Simulation summary

PBEsol run on MnNTi (P4/mmm, no. 123) finished: conventional cell volume (9 atoms) = 88.92 Å³
r2SCAN+rVV10 run on GdSbTe3 (Pnma) finished: volume of the unit cell = 646.2 Å³, number of atoms in the cell = 20
r2SCAN+U run on F₄MnZn (Pnc2, no. 30) finished: unit cell volume = 145.3 Å³, number of atoms in the cell = 12, volume per atom = 12.11 Å³
r2SCAN run on Pt₇Sc₄Si₂ (Pbam, no. 55) finished: cell volume (Z = 2) = 422.0 Å³
N12 run on GeSi₄ (C2/m, no. 12) finished: conventional cell volume = 396.9 Å³, number of formula units Z = 4
HISS+SOC run on Cu₂MgSe₂SiTe₂ (C2, no. 5) finished: unit cell volume (Z = 2) = 397.1 Å³
PBEsol run on Pb₄Sc₂Y (Immm, no. 71) finished: unit cell volume (Z = 2) = 376.9 Å³
vdW-DF-cx run on Dy₂S₃ (Pnma, no. 62) finished: unit cell volume = 416.4 Å³, number of atoms in the cell = 20
LDA run on HfAuNiCu (Pmmm) finished: volume of the conventional unit cell (Z = 1) = 57.69 Å³
r2SCAN+U+rVV10 run on CdNi₂O₄ (I4₁/amd, no. 141) finished: volume of the conventional unit cell (28 atoms) = 304.1 Å³, volume per atom = 10.86 Å³
MACE-MPA-0 (machine-learned potential) run on 1T-PtTe₂ finished: volume of the conventional unit cell (3 atoms) = 78.31 Å³
HSE06 run on Ca₂InLaSe₄ (P2/m, no. 10) finished: cell volume V = 229.1 Å³, number of formula units Z = 1